Zn3WN4 (I-42m); r²SCAN; volume of the conventional unit cell 194.1 Å³; number of atoms in the cell 16
ilmenite sodium antimonate (R-3); GGA-PBEsol; volume of the conventional unit cell (hexagonal axes, 30 atoms) 394.9 Å³
HgBe2SSe2 (P3m1); PET-MAD-S 1.6 (machine-learned potential); volume of the conventional unit cell 118.8 Å³; number of formula units Z 1; volume per atom 19.80 Å³
L12 MnNi3; SevenNet-0 (machine-learned potential); volume of the conventional unit cell (Z = 1) 45.07 Å³
hexagonal Nb4InAlC2 (niobium indium aluminum carbide) (P-6m2); SOGGA; volume of the conventional unit cell 118.3 Å³; number of atoms in the cell 8
rhombohedral NiCoAl2 intermetallic (R3m); PET-OMat-S (machine-learned potential); volume of the conventional unit cell (hexagonal axes) 154.1 Å³; number of formula units Z 3
cubic Ti3AlB (titanium aluminum boride) (Pm-3m); HSE; volume of the conventional unit cell 76.12 Å³; number of formula units Z 1
Bi4Si9O24 (P-6); r²SCAN; volume of the conventional unit cell (Z = 1) 509.1 Å³
triclinic SnGeS2SeTe (P1); r2SCAN+D3(BJ); volume of the conventional unit cell (12 atoms) 300.6 Å³
CrFe2Al (Fm-3m); GGA-PBEsol; volume of the conventional unit cell (Z = 4) 175.3 Å³
tetragonal AuIn2 intermetallic (P4/mmm); GGA-PBEsol; volume of the conventional unit cell (Z = 1) 67.78 Å³
Ti3C2 (P-3m1); r²SCAN; volume of the conventional unit cell 60.35 Å³; number of formula units Z 1; volume per atom 12.07 Å³
monoclinic Sr8Cu8ClF31 (Cm); r2SCAN+U; volume of the conventional unit cell 1378 Å³; number of atoms in the cell 96
trigonal Ta2NbTi3C3 (tantalum niobium titanium carbide) (P3m1); PET-OMat-S (machine-learned potential); volume of the conventional unit cell (9 atoms) 122.5 Å³; volume per atom 13.62 Å³
anatase HfO2 (I41/amd); PET-OMAD-S+D3(BJ) (machine-learned potential); volume of the conventional unit cell (Z = 4) 163.7 Å³; volume per atom 13.65 Å³
rhombohedral In3Ga4As7 (indium gallium arsenide) (R3m); PET-OMAD-S (machine-learned potential); volume of the conventional unit cell (hexagonal axes) 1055 Å³; number of formula units Z 3